{"compound": "LiGaS2", "space_group": "Pna21", "method": "r2SCAN meta-GGA", "highest polar longitudinal frequency [cm-1]": 443}
{"compound": "monoclinic Rb3AlO3", "space_group": "C2/m, no. 12", "method": "r2SCAN meta-GGA", "highest polar longitudinal frequency [cm-1]": 784}
{"compound": "trigonal tungsten sulfide selenide", "space_group": "P-3m1, no. 164", "method": "r2SCAN and r2SCAN+rVV10", "highest polar longitudinal frequency [cm-1]": 429}
{"compound": "orthorhombic BaCo(SeO3)2", "space_group": "Pnma, no. 62", "method": "r2SCAN+U and HSE06", "highest polar longitudinal frequency [cm-1]": 828}